First-principles data

## orthorhombic KNiPaO4 (Imma)
r²SCAN+U results
⟨q_Bader⟩(K): 0.83 e
⟨q_Bader⟩(Ni): 1.29 e
⟨q_Bader⟩(Pa): 2.88 e
⟨q_Bader⟩(O): -1.25 e

## Hf5Ga6 (Cmmm)
r²SCAN results
⟨q_Bader⟩(Hf): 1.38 e
⟨q_Bader⟩(Ga): -1.15 e

## orthorhombic Pd2S3 (Pmmn)
r²SCAN+rVV10 results
⟨q_Bader⟩(Pd): 0.34 e
⟨q_Bader⟩(S): -0.23 e

## YAu9Zn3 (C2/m)
r²SCAN results
⟨q_Bader⟩(Y): 1.93 e
⟨q_Bader⟩(Au): -0.41 e
⟨q_Bader⟩(Zn): 0.58 e